At the GAM level, Cs2Co4Se3S (Amm2) (remark: doubtful) shows a volume of the conventional unit cell (20 atoms) of 486.6 Å³ and a volume per atom of 24.33 Å³.